Calculated properties

Crystal & Symmetry & Functional & Cell volume V (hexagonal axes) [Å³] & Number of atoms in the cell & Volume per atom [Å³] \\
\hline
Cr3W3Ge2 & R32 & PBEsol & 322.5 & 24 & 13.44 \\